Formula  Space group  System  Method  Remark  Only stable charge [e]
cubic indium phosphide  F-43m, no. 216  Cd-N pair (CdIn–NP)  DFT-HSE06  shallow levels aren't counted  -1
zinc-blende SiGe  F-43m  B on Si's site next to Sb on Si's site, an ordered alloy  DFT-HSE06  shallow levels aren't counted  0